DFT (PBEsol) predicts that Zn7Al3 (C2/m, no. 12) has a unit cell volume (20 atoms) of 297.3 Å³ and a volume per atom of 14.87 Å³. DFT (r2SCAN) predicts that TaVCoB5 (Cmcm, no. 63) has a unit cell volume (Z = 4) of 265.6 Å³.